r2SCAN+rVV10 run on La2Ga4O9 (space group Pbam) finished: bulk elastic modulus = 122 GPa
AM05 run on cubic CsLiSeO4 (space group No. 216) finished: Hill shear modulus = 13.59 GPa, aggregate Young's modulus Y (VRH) = 35.77 GPa, elastic tensor component C11 = 42.78 GPa, elastic tensor component C12 = 27.28 GPa, elastic tensor component C44 = 19.79 GPa
r²SCAN run on orthorhombic CaSc2Se4 (space group No. 63) finished: B/G = 1.86, longitudinal wave speed c_L = 5.01 km/s, speed of sound (transverse waves) = 2.80 km/s, average acoustic velocity = 3.12 km/s, Debye temperature (Θ_D) = 323 K, minimum lattice thermal conductivity = 0.71 W/m·K
r²SCAN run on hexagonal Ti10Sn3Bi3 (space group No. 189) finished: Ti 3d contribution to N(E_F) in states per eV per Ti atom = 0.86, Sn 5s contribution to N(E_F) in states per eV per Sn atom = 0.004, Sn 5p contribution to N(E_F) in states per eV per Sn atom = 0.058, Bi 6s contribution to N(E_F) in states per eV per Bi atom = 0.004, Bi 6p contribution to N(E_F) in states per eV per Bi atom = 0.046
r2SCAN+rVV10 with HSE06 band edges run on Pd(111) on CaO(001) (rock salt structure) finished: electron injection barrier = 3.16 eV
PBEsol run on Fr2AsOF5 (space group I4mm) (remark: doubtful: the cell isn't fully relaxed) finished: cell volume per atom = 21.3 A^3/atom
r2SCAN+rVV10 run on monoclinic Y2Sc3Sb2 (space group No. 12) finished: bulk elastic modulus = 70 GPa
r²SCAN run on cubic Fe2IrGe (space group No. 216) (remark: metallic, and in good metals electrons carry most of the heat) finished: B/G = 3.86, longitudinal wave speed c_L = 4.77 km/s, speed of sound (transverse waves) = 2.09 km/s, average acoustic velocity = 2.36 km/s, Debye temperature (Θ_D) = 300 K, minimum lattice thermal conductivity = 0.91 W/m·K